| formula | symmetry | method | unit-cell volume (9 atoms) [Å³] | volume per atom [Å³] |
|---|---|---|---|---|
| Ta2SnS2Se4 | P3m1 | rev-vdW-DF2 | 206.8 | 22.98 |